Cu<sub>7</sub>Ge [Fm-3m, No. 225] by r²SCAN -> vibrational entropy (50 K) 21.6 J/(mol K), vibrational entropy (100 K) 85.6 J/(mol K), vibrational entropy (200 K) 195.2 J/(mol K), vibrational entropy (298 K) 268.8 J/(mol K), vibrational entropy (600 K) 404.8 J/(mol K), vibrational entropy (1000 K) 505.6 J/(mol K)
Li<sub>3</sub>O<sub>4</sub>Ru [P2/c, No. 13] by r²SCAN -> vibrational entropy (100 K) 20.8 J/(mol K), vibrational entropy (200 K) 75.2 J/(mol K), vibrational entropy (298 K) 128.8 J/(mol K), vibrational entropy (600 K) 248.0 J/(mol K), vibrational entropy (1000 K) 344.8 J/(mol K)